Calculated properties

Compound; Symmetry; Theory; Result
Ir3InGa2; P4/mmm; DFT-r2SCAN; "ωp 5.70 eV; root mean square (RMS) electron velocity on the Fermi surface 7.89 ×10⁵ m/s; bulk resistivity × electron mean free path 13.2 ×10⁻¹⁶ Ω m²; minimum unscreened plasma frequency 5.51 eV; ωp,max 6.07 eV; resistivity–mean free path product along the best axis 9.94 ×10⁻¹⁶ Ω m²"
Y2IrPd3Ge4; P-4m2, No. 115; DFT-r2SCAN; "ωp 4.61 eV; root mean square (RMS) electron velocity on the Fermi surface 5.50 ×10⁵ m/s; bulk resistivity × electron mean free path 13.4 ×10⁻¹⁶ Ω m²; minimum unscreened plasma frequency 4.18 eV; ωp,max 4.81 eV; resistivity–mean free path product along the best axis 12.1 ×10⁻¹⁶ Ω m²"
Rh3VS4; P-43m, No. 215; DFT-r2SCAN; "ωp 1.94 eV; root mean square (RMS) electron velocity on the Fermi surface 3.09 ×10⁵ m/s; bulk resistivity × electron mean free path 44.7 ×10⁻¹⁶ Ω m²"
Zr8Sn2C3N3; P-3m1, No. 164; DFT-r2SCAN; "ωp 3.48 eV; root mean square (RMS) electron velocity on the Fermi surface 5.05 ×10⁵ m/s; bulk resistivity × electron mean free path 21.6 ×10⁻¹⁶ Ω m²; minimum unscreened plasma frequency 2.54 eV; ωp,max 3.87 eV; resistivity–mean free path product along the best axis 17.8 ×10⁻¹⁶ Ω m²"
SrNi3P3; Pm-3n; DFT-r2SCAN; "ωp 4.23 eV; root mean square (RMS) electron velocity on the Fermi surface 4.35 ×10⁵ m/s; bulk resistivity × electron mean free path 13.4 ×10⁻¹⁶ Ω m²"
ZnGe13Si17P; Pm; DFT-r2SCAN; "ωp 1.28 eV; root mean square (RMS) electron velocity on the Fermi surface 3.32 ×10⁵ m/s; bulk resistivity × electron mean free path 108 ×10⁻¹⁶ Ω m²; minimum unscreened plasma frequency 0.45 eV; ωp,max 1.63 eV; resistivity–mean free path product along the best axis 72.1 ×10⁻¹⁶ Ω m²"
Ca2Cu5Zn5; Pmmm, No. 47; DFT-r2SCAN; "ωp 6.64 eV; root mean square (RMS) electron velocity on the Fermi surface 8.27 ×10⁵ m/s; bulk resistivity × electron mean free path 10.0 ×10⁻¹⁶ Ω m²; minimum unscreened plasma frequency 5.90 eV; ωp,max 7.88 eV; resistivity–mean free path product along the best axis 7.44 ×10⁻¹⁶ Ω m²"
EuMo2Ge2N; P4/mmm, No. 123; DFT-r2SCAN; "ωp 3.51 eV; root mean square (RMS) electron velocity on the Fermi surface 3.49 ×10⁵ m/s; bulk resistivity × electron mean free path 15.7 ×10⁻¹⁶ Ω m²; minimum unscreened plasma frequency 2.74 eV; ωp,max 3.83 eV; resistivity–mean free path product along the best axis 13.4 ×10⁻¹⁶ Ω m²"
Ba2MgAl3Sn4; P-4m2, No. 115; DFT-r2SCAN; "ωp 4.70 eV; root mean square (RMS) electron velocity on the Fermi surface 9.40 ×10⁵ m/s; bulk resistivity × electron mean free path 23.1 ×10⁻¹⁶ Ω m²; minimum unscreened plasma frequency 0.92 eV; ωp,max 5.72 eV; resistivity–mean free path product along the best axis 15.9 ×10⁻¹⁶ Ω m²"
NiCo2RhO6; R3, No. 146; r2SCAN+U; "ωp 0.75 eV; root mean square (RMS) electron velocity on the Fermi surface 0.88 ×10⁵ m/s; bulk resistivity × electron mean free path 84.3 ×10⁻¹⁶ Ω m²; minimum unscreened plasma frequency 0.62 eV; ωp,max 0.81 eV; resistivity–mean free path product along the best axis 76.2 ×10⁻¹⁶ Ω m²"
La2AuGa3; Fmmm, No. 69; DFT-r2SCAN; "ωp 2.88 eV; root mean square (RMS) electron velocity on the Fermi surface 3.35 ×10⁵ m/s; bulk resistivity × electron mean free path 23.1 ×10⁻¹⁶ Ω m²; minimum unscreened plasma frequency 2.66 eV; ωp,max 3.14 eV; resistivity–mean free path product along the best axis 17.0 ×10⁻¹⁶ Ω m²"
Sr2Pt6BSb; R-3m, No. 166; DFT-r2SCAN; "ωp 3.50 eV; root mean square (RMS) electron velocity on the Fermi surface 5.89 ×10⁵ m/s; bulk resistivity × electron mean free path 24.9 ×10⁻¹⁶ Ω m²; minimum unscreened plasma frequency 3.27 eV; ωp,max 3.91 eV; resistivity–mean free path product along the best axis 19.7 ×10⁻¹⁶ Ω m²"
SrAg3In2; P63/mmc, No. 194; DFT-r2SCAN; "ωp 5.30 eV; root mean square (RMS) electron velocity on the Fermi surface 8.23 ×10⁵ m/s; bulk resistivity × electron mean free path 15.3 ×10⁻¹⁶ Ω m²; minimum unscreened plasma frequency 3.97 eV; ωp,max 5.85 eV; resistivity–mean free path product along the best axis 13.6 ×10⁻¹⁶ Ω m²"
AgIn2Sn; P4/mmm; DFT-r2SCAN; "ωp 8.50 eV; root mean square (RMS) electron velocity on the Fermi surface 13.1 ×10⁵ m/s; bulk resistivity × electron mean free path 9.37 ×10⁻¹⁶ Ω m²; minimum unscreened plasma frequency 7.89 eV; ωp,max 8.80 eV; resistivity–mean free path product along the best axis 8.94 ×10⁻¹⁶ Ω m²"
TiCo3Ga2; P-3m1; DFT-r2SCAN; "ωp 2.94 eV; root mean square (RMS) electron velocity on the Fermi surface 3.99 ×10⁵ m/s; bulk resistivity × electron mean free path 24.1 ×10⁻¹⁶ Ω m²; minimum unscreened plasma frequency 2.56 eV; ωp,max 3.11 eV; resistivity–mean free path product along the best axis 21.2 ×10⁻¹⁶ Ω m²"
CaPtGaAl2; I4mm; DFT-r2SCAN; "ωp 5.73 eV; root mean square (RMS) electron velocity on the Fermi surface 7.98 ×10⁵ m/s; bulk resistivity × electron mean free path 12.6 ×10⁻¹⁶ Ω m²; minimum unscreened plasma frequency 5.65 eV; ωp,max 5.90 eV; resistivity–mean free path product along the best axis 12.4 ×10⁻¹⁶ Ω m²"
TlCoPaSe3; Cmcm, No. 63; r2SCAN+rVV10; "ωp 0.77 eV; root mean square (RMS) electron velocity on the Fermi surface 1.68 ×10⁵ m/s; bulk resistivity × electron mean free path 146 ×10⁻¹⁶ Ω m²; minimum unscreened plasma frequency 0.17 eV; ωp,max 1.18 eV; resistivity–mean free path product along the best axis 64.1 ×10⁻¹⁶ Ω m²"
GdAu3Al7; R-3c, No. 167; DFT-r2SCAN; "ωp 3.34 eV; root mean square (RMS) electron velocity on the Fermi surface 6.48 ×10⁵ m/s; bulk resistivity × electron mean free path 30.4 ×10⁻¹⁶ Ω m²; minimum unscreened plasma frequency 2.19 eV; ωp,max 3.79 eV; resistivity–mean free path product along the best axis 24.4 ×10⁻¹⁶ Ω m²"
La4GeBi2; I-42d, No. 122; r2SCAN+rVV10; "ωp 1.32 eV; root mean square (RMS) electron velocity on the Fermi surface 1.83 ×10⁵ m/s; bulk resistivity × electron mean free path 57.9 ×10⁻¹⁶ Ω m²; minimum unscreened plasma frequency 1.30 eV; ωp,max 1.32 eV; resistivity–mean free path product along the best axis 56.1 ×10⁻¹⁶ Ω m²"
LaYPdAg; Amm2; DFT-r2SCAN; "ωp 3.80 eV; root mean square (RMS) electron velocity on the Fermi surface 4.60 ×10⁵ m/s; bulk resistivity × electron mean free path 16.5 ×10⁻¹⁶ Ω m²; minimum unscreened plasma frequency 3.14 eV; ωp,max 4.09 eV; resistivity–mean free path product along the best axis 14.1 ×10⁻¹⁶ Ω m²"
Sr5InGa4; P4/mmm, No. 123; DFT-r2SCAN; "ωp 1.68 eV; root mean square (RMS) electron velocity on the Fermi surface 3.62 ×10⁵ m/s; bulk resistivity × electron mean free path 72.1 ×10⁻¹⁶ Ω m²; minimum unscreened plasma frequency 1.31 eV; ωp,max 1.83 eV; resistivity–mean free path product along the best axis 62.8 ×10⁻¹⁶ Ω m²"
YPd7Te2; I4/mmm, No. 139; DFT-r2SCAN; "ωp 3.38 eV; root mean square (RMS) electron velocity on the Fermi surface 4.19 ×10⁵ m/s; bulk resistivity × electron mean free path 19.7 ×10⁻¹⁶ Ω m²; minimum unscreened plasma frequency 3.19 eV; ωp,max 3.48 eV; resistivity–mean free path product along the best axis 17.2 ×10⁻¹⁶ Ω m²"
Ce2Tc2Si2C; C2/m, No. 12; DFT-r2SCAN; "ωp 1.82 eV; root mean square (RMS) electron velocity on the Fermi surface 1.80 ×10⁵ m/s; bulk resistivity × electron mean free path 31.9 ×10⁻¹⁶ Ω m²; minimum unscreened plasma frequency 1.08 eV; ωp,max 2.49 eV; resistivity–mean free path product along the best axis 20.5 ×10⁻¹⁶ Ω m²"
Ca3Au4P2; C2/m, No. 12; DFT-r2SCAN; "ωp 3.90 eV; root mean square (RMS) electron velocity on the Fermi surface 8.75 ×10⁵ m/s; bulk resistivity × electron mean free path 28.9 ×10⁻¹⁶ Ω m²; minimum unscreened plasma frequency 0.82 eV; ωp,max 5.06 eV; resistivity–mean free path product along the best axis 17.2 ×10⁻¹⁶ Ω m²"